Simulation summary

At the r²SCAN level, Ti$_2$RuGa$_2$ (space group P4/mbm) shows a fraction of incident sunlight absorbed by an opaque specimen of 42 %, a daylight transmittance of a 10 nm film of 15 %, a spectral width of the hyperbolic regime of 0.00 eV and a mean ε2 over 800–2500 nm (interband only, no Drude term) of 38.